First-principles data

* BaSrIr2Rh4In8 (P2/m): r2SCAN+SOC (remark: doubtful: it includes the strain energy of another functional's geometry) formation energy referenced to the R-3m phases of BaIrRh2In4 and SrIrRh2In4 1.286 meV/atom
* BaLuFe4O7 (P21): r2SCAN+U and HSE06 maximum squared thickness-shear coupling factor 8.4 %, largest thin-film piezoelectric coefficient e31,f 0.98 C/m2, maximum thin-film energy harvesting figure of merit 6.6 GPa